Calculated properties

With r²SCAN+U, we obtain for the (110) surface of CeNbO4 (space group C2/c) (ending in CeO over O) an unoccupied surface-state position below the conduction band edge of 0.10 eV and a directionally averaged tensile surface stress of 1.7 N/m.

With r²SCAN, we obtain for the (111) surface of Ca7NbSi2N9 (space group P21/m) (ending in N over 5 Ca) an unoccupied surface-state position below the conduction band edge of 0.60 eV and a directionally averaged tensile surface stress of 0.7 N/m.